DFT results

r²SCAN gives LiTiO2 (I4_1/amd, tetragonal) an average C_abs/V of a small sphere in water (λ = 700–1350 nm) of 9.8 μm² per μm³ and an average C_abs/V of a small sphere in water (λ = 400–700 nm) of 39.2 μm² per μm³.